Calculated properties

r2SCAN with HSE06 band edges run on Al2(CN2)3 [R-3c], native N interstitial (N_i) finished: (+/0) CTL above the VBM = 0.78 eV, (+/0) CTL below the CBM = 3.39 eV, (0/-) CTL above the VBM = 2.39 eV, (0/-) CTL below the CBM = 1.78 eV, (-/3-) CTL above the VBM = 3.36 eV, (-/3-) CTL below the CBM = 0.81 eV
PBE0 run on rutile SnO2 [P4_2/mnm], F dopant on an O site paired with a Sn vacancy defect (FO–VSn) (remark: F_O–v_Sn can rearrange into a lower defect) finished: (2-/3-) CTL above the VBM = 2.57 eV
r2SCAN+rVV10 with HSE06 band edges run on MgCd2Se2S [Cmc21], S vacancy (remark: further charges may be stable) finished: (2+/0) CTL above the VBM = 1.11 eV, (2+/0) CTL below the CBM = 1.35 eV
hybrid DFT (HSE06) run on PtP2O6 [Pmna], O vacancy, site 8i at 0.11 0.26 0.83 (remark: further charges may be stable) finished: (0/-) CTL above the VBM = 3.28 eV, (0/-) CTL below the CBM = 1.11 eV, (-/2-) CTL above the VBM = 4.07 eV, (-/2-) CTL below the CBM = 0.32 eV
hybrid DFT (HSE06) run on C-type Dy2O3, C dopant on an O site (CO) (remark: 4f levels left out) finished: (-/2-) CTL above the VBM = 4.10 eV, (-/2-) CTL below the CBM = 1.38 eV
DFT (r2SCAN) run on 4H-SiC, Al dopant on a Si site paired with a Si vacancy defect (AlSi–VSi) (remark: Al_Si–v_Si(-4) may not be converged; Al_Si–v_Si can rearrange into a lower defect) finished: (3-/4-) CTL above the VBM = 2.69 eV
hybrid DFT (HSE06) run on alpha-quartz SiO2 [P3221], F on O's site next to Hf on Si's site finished: (+/-) CTL above the VBM = 5.17 eV, (+/-) CTL below the CBM = 2.61 eV
hybrid DFT (HSE06) run on Ca4As3 [Pbam], P dopant on an As site (PAs), Wyckoff site 8i, x = 0.16, y = 0.18, z = 0.23 finished: (2+/0) CTL above the VBM = 0.24 eV, (2+/0) CTL below the CBM = 0.89 eV